Fe$_{6}$GaB$_{2}$ in Immm | r²SCAN | log-log slope of magnetic moment versus volume 0.76
Rh$_{4}$Pt$_{5}$Cu in P4/mmm | r²SCAN | log-log slope of magnetic moment versus volume 6.91 | bulk modulus of elasticity 244 GPa